Calculated properties

Q: What does DFT (r2SCAN) give for Ti2CTe [P63/mmc]?
A: The R(450 nm) is 41 %, the R(550 nm) is 43 %, the R(633 nm) is 43 % and the R(650 nm) is 44 %.

Q: What does DFT (r2SCAN) give for Y2Ag3Au2 [Cmmm]?
A: The R(450 nm) is 52 %, the R(550 nm) is 58 %, the R(633 nm) is 58 % and the R(650 nm) is 58 %.